Task: estimate the HSE result for a complex of a Mg atom occupying an Al lattice site and a N monovacancy (MgAl–VN) in aluminum nitride (remark: shallow levels aren't counted).
Answer: highest stable charge state q_max 2 e and min. stable charge state -2 e

Q: What does HSE give for B on Si's site next to La on Hf's site in HfSiO4 (I41/amd) (remark: the host may rearrange around B_Si–La_Hf(+1); shallow levels aren't counted)?
A: The highest stable charge state q_max is 1 e.